DFT results

Q: What does HSE06 give for Y3Sc2GaN6 (P4/mmm)?
A: The cell volume is 153.9 Å³ and the number of formula units Z is 1.

Q: What does r2SCAN give for Li2Ga (Cmcm) (remark: doubtful)?
A: The cell volume is 181.2 Å³, the number of formula units Z is 4 and the volume per atom is 15.10 Å³.

Task: estimate the PBE result for PtPd2NiSi4 (Pm).
Answer: cell volume 115.5 Å³, number of formula units Z 1 and volume per atom 14.44 Å³

Task: estimate the MACE-MPA-0 (machine-learned potential) result for CoNiAs (P4/nmm).
Answer: cell volume (Z = 2) 75.02 Å³ and volume per atom 12.50 Å³

Task: estimate the PET-MAD-S 1.6 (machine-learned potential) result for TaNb3As2Bi2 (Cm).
Answer: cell volume 321.6 Å³ and number of formula units Z 2

Task: estimate the PBEsol result for BaMnF4 (Cmc21).
Answer: cell volume 373.9 Å³ and number of formula units Z 4

Q: What does PBE give for hexagonal-diamond Ge (P63/mmc)?
A: The cell volume (4 atoms) is 95.72 Å³ and the volume per atom is 23.93 Å³.

Q: What does r2SCAN give for Sr3Al2O6 (I4/mmm)?
A: The cell volume is 283.6 Å³ and the number of formula units Z is 2.

Q: What does r2SCAN+D4 give for Sb2OSeS (C2/m)?
A: The cell volume (20 atoms) is 461.2 Å³ and the volume per atom is 23.06 Å³.

Q: What does PBEsol give for Mn2AuSnS4 (I-42m)?
A: The cell volume (16 atoms) is 346.6 Å³.

Q: What does r2SCAN+rVV10 give for CdSnBi2 (Fm-3m)?
A: The cell volume is 447.4 Å³ and the number of atoms in the cell is 16.

Task: estimate the PET-MAD-S 1.6 (machine-learned potential) result for ZrAuAl (Pnma).
Answer: cell volume 219.9 Å³, number of formula units Z 4 and volume per atom 18.33 Å³

Q: What does PET-OMat-S (machine-learned potential) give for YCoC (P42/mmc)?
A: The cell volume (6 atoms) is 90.69 Å³ and the volume per atom is 15.11 Å³.

Q: What does PET-MAD-S 1.6 (machine-learned potential) give for PdTe5 (C2/m) (remark: doubtful: it relaxed to a cell whose proportions differ from the given one's by over 8%)?
A: The cell volume (12 atoms) is 361.5 Å³ and the volume per atom is 30.12 Å³.

Task: estimate the HSE06 result for TaInSe2 (P-6m2).
Answer: cell volume (4 atoms) 95.00 Å³

Task: estimate the r2SCAN result for Ta2Al3 (C2/m).
Answer: cell volume (Z = 2) 164.1 Å³ and volume per atom 16.41 Å³

Task: estimate the SevenNet-0 (machine-learned potential) result for ZrRh6Al (P4/mmm).
Answer: cell volume (Z = 1) 119.5 Å³

Q: What does HSE06 give for AgInTeSe (C2)?
A: The cell volume is 498.3 Å³, the number of formula units Z is 4 and the volume per atom is 31.14 Å³.

Task: estimate the LDA result for WS2 (P63/mmc).
Answer: cell volume (Z = 2) 101.3 Å³

Q: What does PBEsol give for BaPd2P4 (I4/mmm)?
A: The cell volume (14 atoms) is 272.9 Å³ and the volume per atom is 19.49 Å³.

Task: estimate the r2SCAN result for CuIrO2 (P-1).
Answer: cell volume (72 atoms) 784.8 Å³

Q: What does r2SCAN give for RbMo3As3 (P63/m)?
A: The cell volume (14 atoms) is 351.1 Å³ and the volume per atom is 25.08 Å³.

Q: What does r2SCAN give for ScGaO3 (C2/m)?
A: The cell volume is 235.6 Å³, the number of formula units Z is 4 and the volume per atom is 11.78 Å³.

Task: estimate the r2SCAN result for Mg3Zn5O8 (Pm).
Answer: cell volume 189.4 Å³, number of formula units Z 1 and volume per atom 11.84 Å³

Q: What does r2SCAN give for Y2PdZn3Al4 (P-4m2)?
A: The cell volume is 182.6 Å³ and the number of formula units Z is 1.

Q: What does HSE06 give for Mn3Pb (P63/mmc) (remark: doubtful)?
A: The cell volume is 158.5 Å³ and the number of formula units Z is 2.

Task: estimate the HSE06 result for KRbCdSnCl6 (R3).
Answer: cell volume (hexagonal axes) 914.6 Å³ and number of atoms in the cell 30

Q: What does r2SCAN give for SrCoH3 (Pm-3m)?
A: The cell volume is 50.25 Å³ and the number of formula units Z is 1.

Task: estimate the AM05 result for K2MgGeCl6 (R-3).
Answer: cell volume (hexagonal axes, Z = 3) 786.2 Å³

Q: What does PBEsol give for ScNiC2 (P4/nmm)?
A: The cell volume is 79.73 Å³ and the number of formula units Z is 2.

Task: estimate the PBEsol result for Si5C3Ge2 (P3m1).
Answer: cell volume (10 atoms) 135.8 Å³ and volume per atom 13.58 Å³

Q: What does PBE give for AuNi3Ag2Sn2 (Pmm2)?
A: The cell volume (8 atoms) is 128.1 Å³.